First-principles data

AsCu2K (space group P4/nmm)
functional: DFT (r2SCAN)
magnetic moment: 0.00 μB/formula unit

NaRh2Zn3 (space group P6/mmm)
functional: DFT (r2SCAN)
remark: the magnetic order is undecided
net magnetic moment: 0.00 μB/formula unit

AlBeV6 (space group Pm-3)
functional: DFT-PBE
magnetic moment: 0.00 μB/formula unit

Ga16Ge8S7Se (space group I-4)
functional: r2SCANh
magnetic moment per formula unit: 0.00 μB

F2LaS2Y (space group P63mc)
functional: r2SCAN+rVV10
total magnetic moment per formula unit: 0.00 μB

Fe3Li2NbO8 (space group R-3m)
functional: DFT-PBE
remark: not the ground state
total magnetic moment per formula unit: 14.05 μB

Mo7Co (space group Im-3m)
functional: hybrid DFT (HSE06)
remark: another spin order may be lower
total magnetic moment: 3.06 μB per formula unit

LiBiSe2 (space group Fdd2)
functional: r2SCAN+D4
net magnetic moment: 0.00 μB/formula unit